Calculated properties

- columbite-type SnO2: PET-MAD-S 1.6 (machine-learned potential) unit cell volume (12 atoms) 142.5 Å³
- SrMgHF3 (space group Cmc2_1): HSE06 unit cell volume (24 atoms) 317.5 Å³
- Pb2FeNbO6 (space group P4/mmm): MACE-MPA-0 (machine-learned potential) unit cell volume (10 atoms) 133.7 Å³
- Mg2GeO4 (space group Cmc2_1): r²SCAN unit cell volume 261.8 Å³, number of formula units Z 4